According to r²SCAN+rVV10, AlLa₄Te₃ (P2/c) has a resistivity–mean free path product along the worst axis of 43.8 ×10⁻¹⁶ Ω m². According to r²SCAN + spin-orbit coupling, free carriers (electrons) in chalcopyrite AlGaN₂ has a highest power factor normalised by the relaxation time at 600 K with a Seebeck coefficient of magnitude no less than 100 microvolts per K of 5.8 ×10¹⁰ W/(m K² s) and a highest power factor normalised by the relaxation time at 900 K with a Seebeck coefficient of magnitude no less than 100 microvolts per K of 16 ×10¹⁰ W/(m K² s). According to r²SCAN+rVV10, glassy Si₀.₇₃Al₀.₂₇O₀.₃₆₉N₀.₉₉₇ (remark: a learned potential made the glass) has a clamped-ion relative permittivity of 3.75 and a static relative permittivity of 8.83. According to r²SCAN+rVV10, orthorhombic BaAg₂(121) covered by tetragonal Ni₃P(110) has a work of separation (WoS) of 1.80 J/m², a shortest interfacial contact distance of 2.46 Å and a work function of Ni₃P minus that of BaAg₂ of 2.28 eV. At the r2SCAN meta-GGA level, C₃Nb₂Y₄Zn₃ (C2/c) shows an yttrium 4d density of states at the Fermi energy per eV per yttrium atom of 0.66, a niobium 4d density of states at the Fermi energy per eV per niobium atom of 0.80, a zinc 3d density of states at the Fermi energy per eV per zinc atom of 0.011 and a carbon 2p density of states at the Fermi energy per eV per carbon atom of 0.15. According to r2SCAN meta-GGA, AgAu₃Zn (P1̄) has a density of states at the Fermi level of 0.26 per eV per atom. At the r²SCAN+rVV10 level, CsEuMgTe3 (Cmcm) shows a europium 5d density of states at the Fermi energy per eV per europium atom of 0.054, a europium 4f density of states at the Fermi energy per eV per europium atom of 1.46, a tellurium 5s density of states at the Fermi energy per eV per tellurium atom of 0.002 and a tellurium 5p density of states at the Fermi energy per eV per tellurium atom of 0.40. According to r²SCAN+SOC, the (101) face of Ag₂HgBr₄ (silver tetrabromomercurate(II)) (I4̄2m) (10.7 Å thick film) has a surface ionization potential of 6.77 eV.